First-principles data

* (10-10)-oriented trigonal AlHf2MgNi4 surface [No. 164], t_film = 7.1 Å: DFT-HSE06 electronic DOS in a window of about ±0.2 eV centered on the Fermi energy 0.367 states/eV per atom
* Y4CGa2 [I4/mmm]: DFT-PBEsol average volume per atom 23.3 Å^3/atom
* monoclinic F5InLiRb [No. 15]: DFT-r2SCAN energy above the hull (EAH) 25 meV per atom, E_coh 4.12 eV per atom, calculated density 3.82 g/cm³
* zinc-blende AlSb (110) contacted by cubic CoSi (110): r2SCAN+rVV10 with HSE06 band edges (remark: this method failed a lab check: a barrier's change between two metals on one substrate) n-SBH 0.898 eV, p-SBH 0.656 eV
* triclinic Co3La4NiO12 [No. 2]: r2SCAN+U m*_h (7° off [110]) 0.42 m_0, hole mass 5° off the ab-plane normal 0.65 m_0, m*_h (5° off [1−10]) 4.6 m_0
* Ca2TeS [R-3m]: r2SCAN+rVV10 shifted to the HSE06 gap calculated blueshift of the absorption onset from the bandgap 0.98 eV, E_onset (direct absorption, α = 10/μm) 3.50 eV, absorption coefficient at 589 nm from direct transitions 0.00 per μm, ideal solar cell efficiency for a 0.5 μm thick absorber with direct absorption only 2.1 %
* CaSnSeS [Pmm2]: r2SCAN + spin-orbit coupling (remark: The undoped crystal's own electrons and holes change the coefficient by 10 μV/K or more up to 10¹⁸ per cm³ at 300 K, up to 10¹⁹ at 600 K and up to 10¹⁹ at 900 K, and the second set's often at heavier doping and lower temperature too. Those values hang on the gap, and on giving electrons and holes the same relaxation time. r2SCAN usually makes a gap too narrow. HSE06 gives these bands a gap of 0.13 eV) intrinsic thermopower at 300 K 19 uV/K, intrinsic thermopower at 600 K 38 uV/K, intrinsic thermopower at 900 K 36 uV/K
* cubic Ru2TiV [No. 225]: DFT-r2SCAN mean atoms-in-molecules (AIM) basin volume for Ti 8.8 Å3, mean atoms-in-molecules (AIM) basin volume for V 9.7 Å3, mean atoms-in-molecules (AIM) basin volume for Ru 18.5 Å3